Simulation summary

Q: What does r2SCAN give for Hf2N2Te (P-3m1)?
A: The unit cell volume (5 atoms) is 81.75 Å³.

Task: estimate the r2SCAN+rVV10 result for Fr4TeSe (No. 123).
Answer: unit-cell volume 334.9 Å³ and number of formula units Z 1

Q: What does r2SCAN+rVV10 give for Rb6IrAu5Sb4 (P2/m)?
A: The volume of the unit cell is 512.8 Å³ and the number of formula units Z is 1.

Q: What does r2SCAN+rVV10 give for MgCd2Te3 (No. 9)?
A: The cell volume is 821.3 Å³, the number of formula units Z is 4 and the volume per atom is 34.22 Å³.

Q: What does PET-OMat-S (machine-learned potential) give for Ni8As2P (No. 12)?
A: The unit-cell volume is 256.3 Å³, the number of atoms in the cell is 22 and the volume per atom is 11.65 Å³.

Q: What does MS2 give for AuLaO2 (R-3m)?
A: The conventional cell volume (hexagonal axes, Z = 3) is 229.8 Å³.

Task: estimate the r2SCAN result for BaLuCuSe3 (No. 63).
Answer: unit cell volume (24 atoms) 604.6 Å³

Q: What does PET-OMat-S (machine-learned potential) give for MgTl2SiTeSe3 (No. 8)?
A: The cell volume V (Z = 2) is 481.5 Å³ and the volume per atom is 30.09 Å³.